At the r2SCAN with spin–orbit coupling level, CdNaSb (space group Pnma) (remark: The undoped crystal's own electrons and holes change the coefficient by 10 μV/K or more up to 10¹⁸ per cm³ at 300 K, up to 10¹⁹ at 600 K and up to 10²⁰ at 900 K, and the second set's often at heavier doping and lower temperature too. Those values, of which some even have their sign reversed, hang on the gap, and on giving electrons and holes the same relaxation time. r2SCAN usually makes a gap too narrow. HSE06 gives these bands a gap of 0.43 eV) shows a relaxation-time-normalized electrical conductivity of the undoped crystal at 300 K of 0.014 ×10¹⁸ per Ω m s, a relaxation-time-normalized electrical conductivity of the undoped crystal at 600 K of 0.44 ×10¹⁸ per Ω m s and a relaxation-time-normalized electrical conductivity of the undoped crystal at 900 K of 1.7 ×10¹⁸ per Ω m s.
At the r2SCAN+U level, NaFe(SO$_4$)F·2H$_2$O (space group P2$_1$/m) shows an elastic constant C$_{44}$ of 16.5 GPa, an elastic constant C$_{55}$ of 22.9 GPa, an elastic constant C$_{66}$ of 18.0 GPa, an elastic constant C$_{15}$ of -13.1 GPa, an elastic constant C$_{25}$ of -10.5 GPa and an elastic constant C$_{35}$ of -8.5 GPa.